First-principles data

Q: What does GGA-PBEsol give for Ni8GaAs2 (space group No. 71)?
A: The magnetic moment is 0.00 μB/formula unit.

Q: What does RPBE give for CdMn2Te3 (space group P-3m1)?
A: The magnetic moment is 0.01 μB/formula unit.

Task: estimate the GGA-PBE result for Be(HF2)F (space group I212121).
Answer: magnetic moment 0.00 μB/formula unit

Task: estimate the BEEF-vdW result for CsPrS2 (space group No. 166) (remark: other calculations of this phase find no net moment).
Answer: magnetic moment 2.0 μB/formula unit

Task: estimate the r²SCAN result for NiFePdCo (space group P31m) (remark: another spin order may be lower).
Answer: magnetic moment 6.00 μB/formula unit

Task: estimate the r²SCAN result for La2Ni2Si (space group No. 71).
Answer: magnetic moment 0.00 μB/formula unit

Task: estimate the r²SCAN+U result for CoMoO(PO4) (space group Pnma).
Answer: magnetic moment 0.00 μB/formula unit

Q: What does HSE give for Ca3FeN3 (space group Cmcm) (remark: other calculations of this phase find no net moment)?
A: The magnetic moment is 3.00 μB/formula unit.

Q: What does r²SCAN+U give for Na5Co3Mn2O10 (space group No. 12) (remark: the magnetic order is undecided)?
A: The magnetic moment is 0.00 μB/formula unit.

Task: estimate the GGA-PBEsol result for Fe3Pt2Pd3 (space group No. 115) (remark: another spin order may be lower).
Answer: magnetic moment 10.68 μB/formula unit

Q: What does r²SCAN give for SrPb3O6 (space group No. 146)?
A: The magnetic moment is 0.00 μB/formula unit.

Q: What does GGA-PBEsol give for MnRu2Ga (space group R-3m)?
A: The magnetic moment is 0.00 μB/formula unit.

Q: What does r²SCAN+D4 give for ScSbSe3 (space group No. 11)?
A: The magnetic moment is 0.00 μB/formula unit.

Task: estimate the r²SCAN+rVV10 result for Tl2LaTe3 (space group No. 164).
Answer: magnetic moment 0.00 μB/formula unit

Q: What does r²SCAN give for alpha-titanium aluminum carbide 312?
A: The magnetic moment is 0.00 μB/formula unit.

Q: What does r²SCAN give for Mn7C3 (space group No. 62)?
A: The magnetic moment is 0.00 μB/formula unit.

Task: estimate the r²SCAN result for TaCo5 (space group No. 65).
Answer: magnetic moment 6.44 μB/formula unit

Task: estimate the r²SCAN+rVV10 result for BaIr2Se4 (space group No. 10).
Answer: magnetic moment 0.00 μB/formula unit

Q: What does r²SCAN+rVV10 give for AlB2-type titanium diboride (space group No. 191)?
A: The magnetic moment is 0.00 μB/formula unit.

Q: What does r²SCAN give for Pu2CuSi2 (space group C2/m)?
A: The magnetic moment is 11.09 μB/formula unit.

Q: What does GAM give for Co3Ni2 (space group No. 166)?
A: The magnetic moment is 6.62 μB/formula unit.

Q: What does HSE give for cubic Hf3N4 (space group I-43d)?
A: The magnetic moment is 0.00 μB/formula unit.

Q: What does r²SCAN+rVV10 give for Sr3Ge2O4Se3 (space group No. 160)?
A: The magnetic moment is 0.00 μB/formula unit.

Q: What does r²SCAN give for LiTlMgTe2 (space group No. 25)?
A: The magnetic moment is 0.00 μB/formula unit.